crystal  space group  system  theory  remark  net magnetic moment μ [μB per atom]
Ni₄Pd  -  thin film exposing the (110) face, approx. thickness: 8 Å, orientation: {210} (parent cubic basis)  HSE06  -  0.81
K2PtCl6-type ZrRb₂I₆  -  -  r2SCAN+rVV10  -  0.00
Na3Mn3CrS8  R-3m  -  r2SCAN  -  0.93
CaBa₂Cs₆I₁₂  R-3  -  r2SCAN  -  0.00
Co3Pt  P21/m  -  r2SCAN  -  1.49
LaY  R3m  -  r2SCAN  -  0.07
Ni₄Pr₃As₄  Immm  -  r2SCAN  4f moments left out  0.00
LaNiPoO6  C2  -  r2SCAN+U  -  0.11